Calculated properties

r2SCAN gives rhombohedral Mg7Al10 in R-3m, no. 166 an unscreened Drude plasma energy of 5.23 eV, a lowest principal unscreened plasma frequency of 4.52 eV, a lowest plasmon excitation energy of 13.37 eV, a localized surface plasmon resonance quality factor −ε_1/ε_2 at 633 nm of 1.2, a percentage of solar radiation absorbed by an opaque slab of 19 % and a visible transmittance T_vis at a film thickness of 10 nm of 12 %.
r2SCAN gives orthorhombic Sm2Ir3Ge5 in Ibam, no. 72 an unscreened Drude plasma energy of 2.55 eV, a lowest principal unscreened plasma frequency of 2.48 eV, a lowest plasmon excitation energy of 17.51 eV, a percentage of solar radiation absorbed by an opaque slab of 51 %, a visible transmittance T_vis at a film thickness of 10 nm of 31 % and a width of the hyperbolic region of 0.00 eV.